DFT results

Compound, Space group, Theory, Result
Mn3Co2RuAs3, No. 38, r2SCAN, unit cell volume (Z = 2) 246.8 Å³
L12 Ni3Pd, No. 221, PBEsol, cell volume (4 atoms) 46.10 Å³